DFT results

Calculations on AlCu3Y2 (No. 194) with r2SCAN yield an unscreened Drude plasma energy of 3.91 eV, a lowest principal unscreened plasma frequency of 3.79 eV, an energy of the lowest plasmon mode of 13.65 eV, a localized surface plasmon resonance quality factor −ε_1/ε_2 at 633 nm of 0.28, a solar absorptance of an opaque sample of 38 % and a visible light transmittance of a 10 nm film of 24 %. With r2SCAN, we obtain for Ba2HfZrN4 (P4mm) (at 300 K) an intragrain lattice thermal conductivity along a for a grain size of 100 nm of 4.8 W/mK, a κ_L ∥ b (within one 100 nm grain) of 4.8 W/mK and a κ_L ∥ c (within one 100 nm grain) of 2.5 W/mK.